Te (space group R-3m) / r2SCAN+rVV10 / monolayer ionization energy 5.24 eV / monolayer electron affinity χ 4.39 eV / vertical distance between the top and bottom atoms of a layer 3.62 Å / lattice strain on going from bulk to free-standing monolayer 0.0 % / repeat distance per layer in the bulk 6.74 Å / closest atomic contact between neighboring layers 3.92 Å